Calculated properties

With r2SCAN, we obtain for cubic tungsten(VI) sulfide [Pm-3m, no. 221] a unit-cell volume (4 atoms) of 101.6 Å³.
With LDA, we obtain for hexagonal Zr5Mo2Ge2C6 [P63/mmc, no. 194] a unit cell volume (30 atoms) of 393.0 Å³.
Calculations on AuGaSiO5 [Pnma] with r2SCAN yield a cell volume V (Z = 4) of 439.0 Å³ and a volume per atom of 13.72 Å³.
Calculations on 2H-gallium monophosphide with GAM yield a unit cell volume (Z = 2) of 83.73 Å³.